First-principles data

With DFT-PBE, we obtain for Ba$_{4}$SbNbS$_{8}$ [C2/m] a conventional cell volume (Z = 2) of 787.7 Å³.